Simulation summary

Q: What does r2SCAN+rVV10 give for K₂GaAs₂ (space group P2₁/c)?
A: The closest Ga–As contact distance is 2.37 angstrom and the closest K–As contact distance is 3.22 angstrom.

Task: estimate the r2SCAN+rVV10 result for indium monofluoride (space group P6₃/m).
Answer: closest In–F contact distance 2.31 angstrom

Task: estimate the r2SCAN result for Mg₂GeSiN₄ (space group Pmn2₁).
Answer: closest Si–N contact distance 1.74 angstrom, closest Ge–N contact distance 1.84 angstrom and closest Mg–N contact distance 2.03 angstrom

Q: What does r2SCAN+rVV10 give for TlCuPaTe₄ (space group P2₁/m)?
A: The closest Cu–Te contact distance is 2.52 angstrom, the closest Pa–Te contact distance is 2.98 angstrom and the closest Tl–Te contact distance is 3.37 angstrom.

Task: estimate the r2SCAN result for Ti₄GaAlC₂ (space group P6̄m2).
Answer: closest Ti–C contact distance 2.10 angstrom, closest Ti–Ga contact distance 2.83 angstrom and closest Ti–Al contact distance 2.89 angstrom

Task: estimate the r2SCAN result for Ni₁₅GaAl₄ (space group P4/mmm).
Answer: closest Ni–Al contact distance 2.49 angstrom, nearest-neighbour spacing d(Ni–Ni) 2.49 angstrom and closest Ni–Ga contact distance 2.50 angstrom

Q: What does r2SCAN+rVV10 give for lanthanum sesquichloride (space group C2/m)?
A: The closest La–Cl contact distance is 2.85 angstrom.

Task: estimate the r2SCAN result for WNi8Pt3 (space group Pm).
Answer: nearest-neighbour spacing d(Ni–Ni) 2.41 angstrom, closest Ni–Pt contact distance 2.53 angstrom and closest W–Ni contact distance 2.58 angstrom

Q: What does r2SCAN give for RbLiCd₃O₄ (space group Cm)?
A: The closest Li–O contact distance is 1.95 angstrom, the closest Cd–O contact distance is 2.14 angstrom and the closest Rb–O contact distance is 2.90 angstrom.

Task: estimate the r2SCAN result for MoCo₂Zn (space group Fm3̄m).
Answer: closest Co–Zn contact distance 2.52 angstrom and closest Mo–Co contact distance 2.52 angstrom

Task: estimate the r2SCAN+rVV10 result for Rb₂ThI₄Cl₂ (space group C2/m).
Answer: closest Th–Cl contact distance 2.63 angstrom, closest Th–I contact distance 3.09 angstrom and closest Rb–Cl contact distance 3.35 angstrom

Task: estimate the r2SCAN result for Rb₃Pa₃UN₈ (space group R3̄m).
Answer: closest U–N contact distance 2.20 angstrom, closest Pa–N contact distance 2.29 angstrom and closest Rb–N contact distance 3.14 angstrom

Task: estimate the r2SCAN result for TiV₃W₂ (space group P3̄m1).
Answer: nearest-neighbour spacing d(V–V) 2.45 angstrom, closest V–W contact distance 2.49 angstrom and closest Ti–V contact distance 2.92 angstrom

Q: What does r2SCAN give for Nb₄CN (space group C2/m)?
A: The closest Nb–C contact distance is 2.18 angstrom and the closest Nb–N contact distance is 2.18 angstrom.

Q: What does r2SCAN+rVV10 give for Rh₃Te₈ (space group R3̄)?
A: The closest Rh–Te contact distance is 2.66 angstrom.

Task: estimate the r2SCAN result for Pu₃SnC (space group Pm3̄m).
Answer: closest Pu–C contact distance 2.46 angstrom and closest Pu–Sn contact distance 3.47 angstrom

Task: estimate the r2SCAN result for Sc₆Si₂BiSe₃ (space group C2/m).
Answer: closest Sc–Si contact distance 2.68 angstrom, closest Sc–Se contact distance 2.72 angstrom and closest Sc–Bi contact distance 2.88 angstrom

Task: estimate the r2SCAN+rVV10 result for Zr₂Te₃ (space group P2₁/m).
Answer: closest Zr–Te contact distance 2.86 angstrom

Q: What does r2SCAN+U+rVV10 give for V₃SI₇ (space group Cm)?
A: The closest V–S contact distance is 2.36 angstrom and the closest V–I contact distance is 2.75 angstrom.

Q: What does r2SCAN+U give for K8Li3Cr4O16 (space group P1)?
A: The closest Cr–O contact distance is 1.64 angstrom, the closest Li–O contact distance is 1.86 angstrom and the closest K–O contact distance is 2.58 angstrom.

Task: estimate the r2SCAN result for Li4Nd3Ge4 (space group Immm).
Answer: nearest-neighbour spacing d(Ge–Ge) 2.52 angstrom, nearest-neighbour spacing d(Li–Li) 2.60 angstrom, closest Li–Ge contact distance 2.64 angstrom, closest Nd–Ge contact distance 3.09 angstrom and closest Li–Nd contact distance 3.12 angstrom

Q: What does r2SCAN+rVV10 give for delta-calcium tellurite?
A: The closest Te–O contact distance is 1.86 angstrom and the closest Ca–O contact distance is 2.29 angstrom.

Q: What does r2SCAN give for Ti₂ON₂ (space group P1)?
A: The closest Ti–N contact distance is 1.90 angstrom and the closest Ti–O contact distance is 1.99 angstrom.

Task: estimate the r2SCAN result for Mg3Cu2Zn9 (space group Immm).
Answer: closest Cu–Zn contact distance 2.51 angstrom, nearest-neighbour spacing d(Zn–Zn) 2.52 angstrom, closest Mg–Cu contact distance 2.69 angstrom and closest Mg–Zn contact distance 2.81 angstrom